Calculated properties

PBE+D3 predicts that tetragonal LiAsSe2 (P4/mmm, no. 123) has a unit cell volume of 78.35 Å³ and a number of formula units Z of 1. PBEsol predicts that triclinic Sc3In3Sb2Te4 (P-1, no. 2) has a unit cell volume (12 atoms) of 335.2 Å³. r2SCAN+rVV10 gives SrIn2NpCl8 (P2/m) a volume of the conventional unit cell (12 atoms) of 327.4 Å³ and a volume per atom of 27.28 Å³. PBEsol predicts that tetragonal MgZnSi2N4 (I-4, no. 82) has a volume of the conventional unit cell of 166.7 Å³ and a number of formula units Z of 2. HSE06 gives tetragonal CsAgHgSe2 (I-4m2, no. 119) a unit cell volume of 298.5 Å³ and a number of atoms in the cell of 10. r2SCAN+U gives orthorhombic K2SrCu(NO2)6 (Fmmm, no. 69) a unit cell volume of 1180 Å³ and a number of atoms in the cell of 88. HISS gives tetragonal Pb2ZnSeTe2 (I-4m2, no. 119) a unit cell volume of 452.2 Å³ and a number of formula units Z of 2. MACE-MPA-0 (machine-learned potential) predicts that rhombohedral ScAl2GaO6 (R3, no. 146) has a unit cell volume (hexagonal axes) of 294.3 Å³, a number of formula units Z of 3 and a volume per atom of 9.811 Å³. HSE06 predicts that orthorhombic Zr3CoAu5Al3 (Imm2, no. 44) has a conventional cell volume (Z = 2) of 414.4 Å³. r2SCAN gives monoclinic LaAs2P3 (P21/m, no. 11) a unit cell volume (Z = 2) of 269.8 Å³ and a volume per atom of 22.48 Å³. PET-OMat-S (machine-learned potential) gives tetragonal AuCuFe2As2 (P-4m2, no. 115) a cell volume V of 91.29 Å³, a number of formula units Z of 1 and a volume per atom of 15.21 Å³. r2SCAN gives hexagonal YZr2B6 (P6/mmm, no. 191) a cell volume (9 atoms) of 97.65 Å³. r2SCAN predicts that tetragonal CuZn2O3 (P-4m2, no. 115) has a unit-cell volume of 137.9 Å³ and a number of atoms in the cell of 12. r2SCAN predicts that cubic SrCa7Ce8Re8H48 (F-43m, no. 216) has a unit-cell volume of 3211 Å³, a number of formula units Z of 4 and a volume per atom of 11.15 Å³. HSE06 gives cubic InScCu4 (F-43m, no. 216) a cell volume of 354.9 Å³ and a number of atoms in the cell of 24. HSE06 predicts that tetragonal YPd2P2 (P4/mmm, no. 123) has a unit-cell volume of 82.52 Å³ and a number of atoms in the cell of 5. r2SCAN predicts that Cu2GaAlSe4 (I-4) has a unit cell volume (16 atoms) of 347.4 Å³. r2SCAN gives monoclinic AgZnGaS3 (Cm, no. 8) a volume of the unit cell of 250.4 Å³, a number of atoms in the cell of 12 and a volume per atom of 20.87 Å³. PET-OMAD-S (machine-learned potential) predicts that rhombohedral PbSc2ZrO6 (R32, no. 155) has a conventional cell volume (hexagonal axes, 30 atoms) of 379.3 Å³. MACE-MPA-0 (machine-learned potential) gives monoclinic Co5Ge2Si3 (P2/m, no. 10) a unit cell volume of 110.9 Å³, a number of formula units Z of 1 and a volume per atom of 11.09 Å³. PBEsol gives MnRu3Ga4 (P4/mmm) a unit cell volume (Z = 1) of 106.0 Å³. r2SCAN predicts that Zr5AgSn3 (P63/mcm) has a unit cell volume of 391.3 Å³ and a number of formula units Z of 2. LDA predicts that IrCu2Al (I4/mmm) has a unit cell volume (8 atoms) of 99.07 Å³ and a volume per atom of 12.38 Å³. HSE06 predicts that monoclinic Na2ThPbSeS3 (Pm, no. 6) has a unit cell volume of 207.4 Å³, a number of atoms in the cell of 8 and a volume per atom of 25.92 Å³.